Calculated properties

## Sc5Sb4Se (Immm)
r²SCAN results
mean Bader charge (Sc): 1.59 e
mean Bader charge (Sb): -1.63 e
mean Bader charge (Se): -1.46 e

## Ba2SrO3 (Immm), Immm configuration
HSE results
lattice constant a: 3.812 Å
lattice constant b: 5.411 Å
lattice constant c: 11.53 Å
density: 5.728 g/cm³
mean distance to the nearest neighbour: 2.654 Å

## SrTa2H6 (Fd-3m)
r²SCAN results
bulk modulus: 110 GPa

## NaFe(SeO3)2 (P-3m1)
r²SCAN results
volume: 15.9 Å³ per atom

## Y4AuS2 (Cmcm)
r²SCAN results
energy of formation: -1.61 eV per atom

## Tl3CoBr5 (I4/mcm)
r2SCAN+U+rVV10 results
distance to the next valence band of its spin: 0.00 eV

## SrSnTa2O7 (I-4m2)
r²SCAN results
remark: signs depend on the cell's orientation
second-harmonic coefficient (d31): -2.74 pm/V

## Pb2BrF3 (C2/m)
r²SCAN results
nearest neighbours (Pb–F): 2.29 Å
nearest neighbours (Pb–Br): 3.27 Å

## CdSnTe2 (P4/mmm)
GAM results
density of states within about 0.2 eV of the Fermi level: 0.246 states/eV per atom
mean Fermi velocity: 5.694 10⁵ m/s
shear modulus (Hill average): 17.31 GPa
Young's modulus (Hill average): 43.76 GPa
elastic constant C11: 53.66 GPa
elastic constant C12: 22.12 GPa

## lithium decahydrodecaborate (P6422), conduction electrons
r2SCAN+SOC results
highest power factor over relaxation time (300 K): 5.7 ×10¹⁰ W/(m K² s)
highest power factor over relaxation time (600 K): 5.9 ×10¹⁰ W/(m K² s)
highest power factor over relaxation time (900 K): 5.4 ×10¹⁰ W/(m K² s)

## MgCrN2 (Pna21)
r²SCAN results
energy of formation: -0.82 eV per atom

## YTi6Ge4 (R-3m)
r²SCAN results
volume: 17.5 Å³ per atom

## dithorium oxide phosphate (Cmce), Cl_O defect, Wyckoff position 4a (0, 0, 0)
r2SCAN with HSE06 band edges results
transition level above valence band (+1/0): 5.25 eV
transition level below conduction band (+1/0): 1.70 eV
transition level above valence band (0/-1): 6.34 eV
transition level below conduction band (0/-1): 0.61 eV

## Ta2RuCoSi2 (R-3m)
GGA-PBEsol results
density of states within about 0.4 eV of the Fermi level: 0.700 states/eV per atom

## CaNiPb3 (Pm-3m)
r²SCAN results
highest vibration at Γ, without the longitudinal shift: 188 cm⁻¹
lowest optical vibration: -63 cm⁻¹

## strontium trisulfide (Aea2), P_S defect, Wyckoff position 4a (0, 0, 0.46)
r2SCAN+rVV10 with HSE06 band edges results
transition level above valence band (+1/0): 0.14 eV
transition level below conduction band (+1/0): 1.89 eV
transition level above valence band (0/-1): 0.99 eV
transition level below conduction band (0/-1): 1.03 eV